Calculated properties

BaSrCuHgO4 [P4mm, no. 99]
functional: r²SCAN
density ρ: 6.60 g cm⁻³
formation energy with respect to competing phases: 25 meV atom⁻¹
cohesive energy per atom: 4.28 eV/atom